Co₅Pd₂Pt₃ (P3m1) was studied in r²SCAN, where its ρ equals 13.57 g/cm³, its mean nearest-neighbour distance equals 2.565 Å, its unit-cell edge length a equals 2.688 Å, its unit-cell parameter c equals 21.38 Å and its mean bond length between the Pt site and its 12 nearest neighbours equals 2.707 Å.
Within r²SCAN, Ca₈Sn₂Te₉ (R3̄m) is found to have a ρ of 4.59 g/cm³, a formation energy with respect to competing phases of 81 meV atom⁻¹, a cohesive energy Ec of 3.86 eV atom⁻¹ and a total DOS at the Fermi energy of 0.03 per eV per atom.
Within r²SCAN, Ta5B6 (Cmmm) is found to have a ρ of 13.76 g/cm³, a formation energy with respect to competing phases of -1 meV atom⁻¹, a cohesive energy Ec of 7.84 eV atom⁻¹ and a total DOS at the Fermi energy of 0.23 per eV per atom.
BiO₃Y (R3c) was studied in rev-vdW-DF2, where its ρ equals 7.34 g/cm³ and its formation energy with respect to competing phases equals 33 meV atom⁻¹.
CeOPRu (P4/nmm) was studied in r²SCAN, where its ρ equals 7.37 g/cm³.
OSeSi (P2₁/c) was studied in r²SCAN, where its ρ equals 3.03 g/cm³, its formation energy with respect to competing phases equals 77 meV atom⁻¹ and its cohesive energy Ec equals 5.03 eV atom⁻¹.
Within HSE06, In₁₅O₂₄Pb (P1̄) is found to have a ρ of 7.27 g/cm³ and a formation energy with respect to competing phases of 19 meV atom⁻¹.
Co₅Fe₂Ni₂Si (P4/mmm) was studied in PBEsol, where its ρ equals 9.117 g/cm³, its mean nearest-neighbour distance equals 2.379 Å, its unit-cell edge length a equals 2.450 Å, its unit-cell parameter c equals 16.75 Å and its mean bond length between the Co site and its 12 nearest neighbours equals 2.423 Å.
rhombohedral BiAlO3 (R3c) was studied in r²SCAN, where its ρ equals 8.47 g/cm³, its formation energy with respect to competing phases equals 53 meV atom⁻¹ and its cohesive energy Ec equals 5.14 eV atom⁻¹. In the lab, it shows a density of 8.201 g/cm³ (perovskite, from unit-cell volume).
a-Fe₀.₇₅W₀.₀₅B₀.₂ was studied in r²SCAN (remark: a learned potential made the glass), where its mass density equals 8.20 g/cm³.
Within r²SCAN+rVV10, amorphous Ga70Zn30 oxide (remark: a learned potential made the glass) is found to have a mass density of 5.348 g/cm³, an elastic modulus (E) of 112.337 GPa, a cation coordination number (mean) of 4.463, an average bond distance of 1.912 Å and a formation energy of -1.896 eV atom⁻¹.
F₆NbZn (C2/m) was studied in r²SCAN, where its ρ equals 3.91 g/cm³.
rock-salt YSb (Fm-3m) was studied in r²SCAN, where its ρ equals 5.85 g/cm³, its formation energy with respect to competing phases equals -309 meV atom⁻¹ and its total DOS at the Fermi energy equals 0.11 per eV per atom. As measured, it has a density of 5.97 g/cm³ (298 K).
Within r²SCAN+rVV10, melt-quenched amorphous Al₀.₆₃La₀.₃₂Si₀.₀₅O₁.₅₂₅ (remark: a learned potential made the glass) is found to have a mass density of 4.343 g/cm³, an elastic modulus (E) of 108.066 GPa, a cation coordination number (mean) of 5.271, an average bond distance of 2.115 Å and a formation energy of -3.408 eV atom⁻¹.
melt-quenched amorphous Sn₀.₆₇Zn₀.₂₆W₀.₀₇O₁.₈₁ was studied in r²SCAN+rVV10 (remark: a learned potential made the glass), where its mass density equals 6.36 g/cm³.
BaSSbSc (P4/nmm) was studied in r²SCAN+rVV10, where its ρ equals 4.87 g/cm³, its formation energy with respect to competing phases equals 102 meV atom⁻¹, its cohesive energy Ec equals 4.77 eV atom⁻¹ and its total DOS at the Fermi energy equals 0.10 per eV per atom.
2H-S₂W was studied in r²SCAN, where its ρ equals 7.19 g/cm³, its formation energy with respect to competing phases equals -907 meV atom⁻¹ and its cohesive energy Ec equals 5.53 eV atom⁻¹. As measured, it has a density of 7.6 g/cm³ and a cohesive energy of 5.78 eV per atom.
Within r²SCAN, ordered Sn₀.₃₇₅Ge₀.₆₂₅ (P1̄) is found to have a ρ of 5.48 g/cm³, a formation energy with respect to competing phases of 35 meV atom⁻¹, a cohesive energy Ec of 3.61 eV atom⁻¹ and a total DOS at the Fermi energy of 0.01 per eV per atom.
Within r²SCAN, SmBi (Fm-3m) is found to have a ρ of 9.01 g/cm³, a formation energy with respect to competing phases of -263 meV atom⁻¹ and a total DOS at the Fermi energy of 0.12 per eV per atom.
Within r²SCAN+U, Mo₂O₁₁V₂ (C2/c) is found to have a ρ of 3.06 g/cm³ and a formation energy with respect to competing phases of 79 meV atom⁻¹.
Al₂P₄Sr₃ (C2/c) was studied in r²SCAN, where its ρ equals 3.26 g/cm³, its formation energy with respect to competing phases equals -48 meV atom⁻¹ and its cohesive energy Ec equals 4.09 eV atom⁻¹.
Within r²SCAN+rVV10, AlInMgSe₄ (I4̄) is found to have a ρ of 4.25 g/cm³, a formation energy with respect to competing phases of 4 meV atom⁻¹ and a cohesive energy Ec of 3.75 eV atom⁻¹.
AsO₄Rh (I4₁md) was studied in r²SCAN, where its ρ equals 6.70 g/cm³.
amorphous In64Zn21Ga9Sn6 oxide was studied in r²SCAN+rVV10 (remark: a learned potential made the glass), where its mass density equals 6.557 g/cm³, its elastic modulus (E) equals 114.776 GPa, its cation coordination number (mean) equals 5.340, its average bond distance equals 2.111 Å and its formation energy equals -1.769 eV atom⁻¹.